First-principles data

When PbSSeSn (R3m) is calculated with PET-OMAD-S (machine-learned potential), the volume of the unit cell (hexagonal axes) is 311.8 Å³, the number of atoms in the cell is 12 and the volume per atom is 25.98 Å³.

When Bi5SbSe4Te5 (Cm) is calculated with PBE+D3(BJ), the volume of the unit cell (30 atoms) is 927.9 Å³ and the volume per atom is 30.93 Å³.

When Bi5HgNa6 (Cmmm) is calculated with r²SCAN, the volume of the unit cell is 667.0 Å³ and the number of formula units Z is 2.

We ran r²SCAN on B19 IrW and found that its volume of the unit cell (4 atoms) is 59.49 Å³.

We ran r²SCAN on CHf2Sn MAX phase (P6_3/mmc) and found that its volume of the unit cell is 138.6 Å³ and its number of formula units Z is 2.

We ran r²SCAN on Cl6Rb2W (Fm-3m) and found that its volume of the unit cell is 986.0 Å³ and its number of atoms in the cell is 36.

We ran PET-OMat-S (machine-learned potential) on ZnGa2SiN4 (I-42m) and found that its volume of the unit cell is 178.0 Å³ and its number of formula units Z is 2.

When BrGeI (P-3m1) is calculated with HSE06+D3, the volume of the unit cell (Z = 2) is 188.3 Å³.

When Ag2Bi2K3Rb (Pm) is calculated with BLYP, the volume of the unit cell (8 atoms) is 314.4 Å³.

We ran r²SCAN on Ca2InPd3 (R-3m) and found that its volume of the unit cell (hexagonal axes) is 364.6 Å³ and its number of formula units Z is 3.

When Hf2ScSn (Cmcm) is calculated with r²SCAN, the volume of the unit cell is 348.8 Å³ and the number of formula units Z is 4.

We ran r²SCAN on AsSc5Te5 (C2/m) and found that its volume of the unit cell is 581.0 Å³ and its number of formula units Z is 2.